First-principles data

Cd2HgIn3Sb3S3 in Cm; HSE06; CdInSbS–HgInSbS mixing energy (R3m endmembers as reference) -1.589 meV per atom